- tetragonal NbFe4P2 (P42/mnm, no. 136): r2SCAN meta-GGA cell volume V 169.7 Å³, number of atoms in the cell 14, volume per atom 12.12 Å³
- monoclinic La6BiSbO6 (Cm, no. 8): r2SCAN meta-GGA cell volume V (28 atoms) 625.0 Å³